Calculated properties

We ran DFT-r2SCAN on IrCuAl [Imma, #74] and found that its cell volume (12 atoms) is 154.7 Å³ and its volume per atom is 12.89 Å³.
We ran optB88-vdW on LiAlO2 [R3m, #160] and found that its unit-cell volume (hexagonal axes) is 109.9 Å³ and its number of atoms in the cell is 12.
We ran r²SCAN+rVV10 on Rb8Br5Cl3 [R-3m, #166] and found that its cell volume (hexagonal axes) is 1833 Å³ and its number of formula units Z is 3.
When Tl2CrF6 [P-3m1] is calculated with CHGNet 0.3.0 (machine-learned potential), the conventional cell volume is 148.2 Å³, the number of atoms in the cell is 9 and the volume per atom is 16.47 Å³.